DFT results

When ordered Cd₀.₅Zn₀.₅S (P4̄m2, no. 115) is calculated with a model fitted to full electron-phonon transport (PBEsol, on bands fitted to HSE06's), the peak directionally averaged thermoelectric power factor for electrons, predicted by a model fit to full matrix elements is 3.8 μW/(cm K²).
We ran r2SCAN+U on Co₅LaSr₄O₁₅ (C2, no. 5) and found that its avg. Bader vol. (Sr) is 15.3 Å3, its avg. Bader vol. (La) is 16.8 Å3, its avg. Bader vol. (Co) is 6.9 Å3 and its avg. Bader vol. (O) is 11.6 Å3.
When PbCo₆Y₁₂ (Im3̄, no. 204) is calculated with DFT (r2SCAN), the D(EF) is 0.51 per eV per atom.
We ran DFT (r2SCAN) on ZrPd2Au (Pmmn) and found that its avg. Im ε_inter for λ from 800 to 2500 nm is 19.
We ran MACE-MPA-0 (machine-learned potential) on TaZrHf₂Si₂ (Fmm2, no. 42) and found that its mean atomic volume is 18.2 Å3/atom.
We ran DFT (r2SCAN) on Nb6P2N (C2/m) and found that its single-crystal elastic constant C44 is 123 GPa, its single-crystal elastic constant C55 is 122 GPa, its single-crystal elastic constant C66 is 139 GPa, its single-crystal elastic constant C15 is 3.8 GPa, its single-crystal elastic constant C25 is 6.5 GPa and its single-crystal elastic constant C35 is -10.7 GPa.
When the neutral V_Au defect in AgAu₂Y₃ (P4/mmm, no. 123) (24-atom cell) is calculated with WC, the N(E) within ~0.4 eV of EF is 0.790 states/eV per atom.
When Sr₃AsN (Pnma, no. 62) is calculated with r2SCAN+rVV10, the K0 is 53 GPa.
When Ni₁₄TaMg (P4/mmm, no. 123) is calculated with DFT (r2SCAN), the ħω_p is 3.25 eV, the √⟨v_F²⟩ is 2.29 ×10⁵ m/s, the resistivity–mean free path product (ρλ) is 15.4 ×10⁻¹⁶ Ω m², the lowest free-carrier plasma energy is 2.57 eV, the largest principal value of ωp is 3.54 eV and the product of resistivity and electron mean free path along the most favourable axis is 13.9 ×10⁻¹⁶ Ω m².
We ran GLLB-SC on B₂PSb (R3m, no. 160) (at 8 GPa) and found that its calculated band gap is 0.51 eV.
We ran hybrid DFT (HSE06) on AgKF₄ (I4/mcm, no. 140) and found that its electronic part of the relative permittivity (εel) is 2.30, its optical refractive index is 1.52, its birefringence is 0.064, its reflectivity below the band gap is 0.042 and its αel is 7.14 Å³ per formula unit.
We ran DFT (r2SCAN) on a dilute Pd impurity in W₂C (P3̄1m, no. 162) and found that its solution energy of Pd is 1.07 eV, its Pd solution enthalpy at saturation is 1.20 eV and its change in supercell volume due to one Pd atom is 1.3 Å3.